Formula; Space group; System; Functional; Remark; Result
WZ InAs; -; In_i center; HSE06 hybrid DFT; further charges may be stable; "transition level ε(0/1+) measured from the VBM 0.47 eV; transition level ε(0/1+) measured down from the CBM 0.00 eV"
HfZrO4; Pc; (Al_Zr + Ta_Hf) complex, ordered alloy phase; r2SCAN meta-GGA; "some electrons of Al_Zr–Ta_Hf(-4) may be the host's own; some electrons of Al_Zr–Ta_Hf(-5) may be the host's own; Al_Zr–Ta_Hf(-5) may not be converged"; transition level ε(5-/4-) measured from the VBM 4.70 eV
Cd3ZnS4; P-43m; V_S center; r²SCAN with HSE06 band edges; -; "transition level ε(0/2+) measured from the VBM 1.20 eV; transition level ε(0/2+) measured down from the CBM 1.13 eV"